| formula | symmetry | theory | result |
|---|---|---|---|
| GaTaC | No. 28 | r2SCAN meta-GGA | unit cell volume 1071 Å³; number of atoms in the cell 78 |
| PtTiMo2Te8 | Pmm2 | rVV10 | unit cell volume (Z = 1) 324.1 Å³ |
| Te₂SeSO₈ | No. 8 | HSE06 hybrid DFT | unit cell volume (24 atoms) 374.4 Å³ |
| CsRu2As2 | I4/mmm | r2SCAN meta-GGA | unit cell volume 243.5 Å³; number of atoms in the cell 10 |